Computed values

crystal & symmetry & method & average DOS within approximately ±0.4 eV of the Fermi level [states/eV per atom] \\
\hline
Co$_2$Rh$_3$NiAl$_6$ & Pm, no. 6 & DFT (PBEsol) & 0.441 \\
Y3P2Bi & P-3m1 & r2SCAN-L & 0.221 \\